DFT results

DFT (r2SCAN) gives Hf4AgAuN2 (Amm2, No. 38) a Hf 5d orbital occupancy per atom of 2.8, a centre of gravity of the occupied Hf 5d states with respect to the Fermi energy of -3.03 eV, an Ag 4d orbital occupancy per atom of 9.7, a centre of gravity of the occupied Ag 4d states with respect to the Fermi energy of -5.37 eV, an Au 5d orbital occupancy per atom of 9.5 and a centre of gravity of the occupied Au 5d states with respect to the Fermi energy of -5.10 eV. r²SCAN+rVV10 predicts that SrInSnH (P3m1, No. 156) has a Sn 5p orbital occupancy per atom of 3.4, a DOS-weighted average of E − E_VBM over occupied Sn 5p states of -2.09 eV, a H 1s orbital occupancy per atom of 1.3 and a DOS-weighted average of E − E_VBM over occupied H 1s states of -4.56 eV.